Ca2TiTcO6 (P21/c) / HSE / calculated min. direct gap: 2.41 eV
NiSiP2 (P-4m2) / revTPSS / V/N: 16.6 Å³ per atom
Ti6MoBi2 (P-62m) / r²SCAN / electronic DOS at the Fermi energy: 0.75 per eV per atom
Fe2Se3 (iron(III) selenide) (C2/m) / r²SCAN / bulk modulus divided by modulus of rigidity: 1.84 / longitudinal acoustic velocity: 3.85 km/s / shear wave velocity: 2.16 km/s / average sound velocity: 2.40 km/s / Debye temperature θ_D: 265 K / lower limit of lattice thermal conductivity: 0.62 W m⁻¹ K⁻¹
MgZnO2 (Pna21), for T = 300 K / r²SCAN / frequency at 50% cumulative lattice thermal conductivity: 69 1/cm / frequency at 90% cumulative lattice thermal conductivity: 155 1/cm
Sr2NiIn2Sn4 (I4/mmm) / r²SCAN / spectral extent of optical hyperbolicity: 0.00 eV / average interband contribution to Im(ε) in the 800–2500 nm range: 40
Ba2NiPtRu2Ge4 (P-4m2), ε_biax = +2.25% in the (001) plane, all other strains zero / r²SCAN / N(E) within ~0.2 eV of E_F: 0.379 states/eV per atom / mean in-plane stress (negative in compression): 4.137 GPa
Sr3Ta2O8 (R-3m) / mBEEF / V/N: 16.1 Å³ per atom